Calculated properties

Crystal  Space group  Functional  Result
Zn5MgO6  Cmmm  hybrid DFT (HSE06)  calculated smallest valence-to-conduction band separation at the same k-point 2.96 eV
Ca2Sn3Te5  R-3m  hybrid DFT (HSE06)  calculated smallest valence-to-conduction band separation at the same k-point 0.79 eV
Zn2GeTe4  I-4  HSEsol  calculated smallest valence-to-conduction band separation at the same k-point 1.19 eV; calculated band gap with SOC 0.65 eV; mass density 5.81 g/cm^3; energy relative to the most stable decomposition products 18 meV per atom
LiScSiO4  Pnma  hybrid DFT (HSE06)  calculated smallest valence-to-conduction band separation at the same k-point 6.66 eV; mass density 3.20 g/cm^3; energy relative to the most stable decomposition products -12 meV per atom